First-principles data

BEEF-vdW gives Sc2NiZn in P4/mmm, #123 a unit cell volume (Z = 1) of 69.89 Å³.